| Crystal | Space group | Case | Method | Remark | Result |
|---|---|---|---|---|---|
| SrFeSi4O10 | P4/ncc | - | r²SCAN+U | - | net magnetization 0.2 μB per atom |
| WRu3 | Pmmn | - | r²SCAN | - | electronic DOS at the Fermi energy 0.99 per eV per atom |
| C18H14N2O5 | Cmc2_1 | - | r²SCAN+rVV10 | - | principal EFG component Vzz at the N site -9.37 ×10²¹ V/m²; quadrupole asymmetry parameter for nitrogen 0.42; N quadrupolar coupling constant CQ (absolute value) 4.63 MHz; highest N NQR frequency 3.96 MHz |
| TiIrZnAl | F-43m | - | r²SCAN | - | ion-clamped dielectric constant 24.6; ε_ion 27.2; refractive index 4.96; double refraction 0.000; normal-incidence reflectivity from ε∞ 0.441; high-frequency polarizability α∞ 12.1 Å³ per formula unit |
| Mg6ZnMnO8 | P4/mmm | - | r²SCAN+U | - | √⟨u²⟩ per Cartesian component for Mg at 298 K 0.067 Å; √⟨u²⟩ per Cartesian component for Zn at 298 K 0.067 Å; √⟨u²⟩ per Cartesian component for Mn at 298 K 0.063 Å; √⟨u²⟩ per Cartesian component for O at 298 K 0.066 Å |
| CeTiSbO6 | P312 | - | r²SCAN+U shifted to the HSE06 gap | - | n(E ⊥ c) at 589 nm 2.02; n (E ∥ c, λ = 589 nm) 1.95 |
| Rb2CeCu3F12 | Cm | - | r²SCAN | - | atomic volume 16 Å³/atom |
| Rb2GeBr3Cl2I | P1 | Cm ordering, 40% unlike pairs | r²SCAN | doubtful: it includes the strain energy of another functional's geometry | E − E(Cm order, 60% unlike pairs) -0.882 meV atom⁻¹ |